Within MACE-MPA-0 (machine-learned potential), calcite-type GaBO3 (R-3c) is found to have a unit-cell volume (hexagonal axes) of 269.0 Å³ and a number of formula units Z of 6.

Within r²SCAN+D4, NbCuOCl₄ (C2) is found to have a unit-cell volume of 283.9 Å³ and a number of formula units Z of 2.

Within r²SCAN, ScZn₂F₇ (I4/mmm) is found to have a unit-cell volume (40 atoms) of 1006 Å³.

Ti₇La₄Pb₄O₂₄ (P3̄) was studied in r²SCANh, where its unit-cell volume (39 atoms) equals 477.4 Å³.

WSnO₅ (Pm) was studied in PET-MAD-S 1.6 (machine-learned potential), where its unit-cell volume (14 atoms) equals 178.9 Å³.

AlTaO₄ (aluminum orthotantalate) (P2/c) was studied in PBEsol, where its unit-cell volume (Z = 2) equals 120.5 Å³.

Within HSE06, Sc₅Si₃ (P6₃/mcm) is found to have a unit-cell volume (Z = 2) of 311.8 Å³ and a volume per atom of 19.49 Å³.

GeTiO₃ (P4mm) was studied in r²SCAN, where its unit-cell volume (5 atoms) equals 62.90 Å³ and its volume per atom equals 12.58 Å³.

SnSi₃ (P3m1) was studied in PBE, where its unit-cell volume equals 96.16 Å³, its number of formula units Z equals 1 and its volume per atom equals 24.04 Å³.

Within rev-vdW-DF2, CaO₄ (P2/m) is found to have a unit-cell volume of 63.58 Å³, a number of atoms in the cell of 5 and a volume per atom of 12.72 Å³.

RuNaF₆ (R3̄) was studied in PBEsol (remark: doubtful: it relaxed to a cell whose proportions differ from the given one's by over 8%), where its unit-cell volume (hexagonal axes) equals 400.2 Å³, its number of atoms in the cell equals 24 and its volume per atom equals 16.68 Å³.

AlB2-type CrB2 (P6/mmm) was studied in PET-OMat-S (machine-learned potential), where its unit-cell volume (Z = 1) equals 22.67 Å³ and its volume per atom equals 7.556 Å³.

Within HSE06, Sc₅LuN₆ (P3̄m1) is found to have a unit-cell volume of 139.9 Å³ and a number of atoms in the cell of 12.

SbSe2 (C2/m) was studied in r²SCAN+D4, where its unit-cell volume (24 atoms) equals 665.8 Å³ and its volume per atom equals 27.74 Å³.

Ge₂SiC (P3m1) was studied in LDA, where its unit-cell volume (Z = 1) equals 62.28 Å³.

Within r²SCAN, gamma-lithium orthophosphate is found to have a unit-cell volume of 310.3 Å³ and a number of atoms in the cell of 32.

AlGa3O4 (C2) was studied in SevenNet-0 (machine-learned potential), where its unit-cell volume equals 223.3 Å³ and its number of formula units Z equals 2.

CsCl-type LuMg was studied in r²SCAN, where its unit-cell volume (Z = 1) equals 51.39 Å³.

Hg₂Mg (P3̄m1) was studied in r²SCAN+U+rVV10, where its unit-cell volume (Z = 1) equals 65.79 Å³.

Within r²SCAN+rVV10, Ti₅Te₆ (P3̄m1) is found to have a unit-cell volume of 785.1 Å³ and a number of atoms in the cell of 33.

In5AlAs2P4 (P1) was studied in HSE06, where its unit-cell volume (Z = 1) equals 306.7 Å³.

AcLiTe₂ (P3m1) was studied in r²SCAN+rVV10, where its unit-cell volume (Z = 1) equals 148.0 Å³.

Within PBEsol, CdC₂N₂Se₂ (C2/c) is found to have a unit-cell volume of 564.9 Å³ and a number of formula units Z of 4.

Within r²SCAN+SOC, Pt₃Ge (I4/mcm) is found to have a unit-cell volume (16 atoms) of 244.1 Å³.

Within PBEsol, VNbC₂ (P4/mmm) is found to have a unit-cell volume (Z = 1) of 40.04 Å³ and a volume per atom of 10.01 Å³.

Within PBE, Cs₂Rb₂PCl (R3̄m) is found to have a unit-cell volume (hexagonal axes, 18 atoms) of 872.8 Å³.

BeOsZr (Pnma) was studied in PBEsol, where its unit-cell volume equals 171.2 Å³ and its number of atoms in the cell equals 12.

Cd₅Mg (P6̄2m) was studied in LDA, where its unit-cell volume equals 119.1 Å³ and its number of formula units Z equals 1.

GaAlPSb (Pmc21) was studied in HSE06, where its unit-cell volume (8 atoms) equals 195.8 Å³.

HgPbS₂ (P3m1) was studied in PET-OMAD-S (machine-learned potential), where its unit-cell volume (Z = 2) equals 235.0 Å³.

Sn3Si3N8 (Pm) was studied in PBEsol, where its unit-cell volume equals 185.2 Å³ and its number of formula units Z equals 1.

AgCs₂SbTe₄ (Fddd) was studied in r²SCAN, where its unit-cell volume equals 2710 Å³ and its number of atoms in the cell equals 64.